Computed values

- BaRh2Zn3 [Cmcm]: r2SCAN London penetration depth without defects in r2SCAN, with any correction for spin-orbit coupling 94 nm, coherence length without defects in r2SCAN, with any correction for spin-orbit coupling 1551 nm, product of λ and the phonons' mean square energy in r2SCAN, with any correction for spin-orbit coupling 67 meV², logarithmic mean energy of the phonons that couple 9.6 meV